Simulation summary

Q: What does LDA+SOC give for La6UO12 in R-3?
A: The conventional cell volume (hexagonal axes, Z = 3) is 903.1 Å³.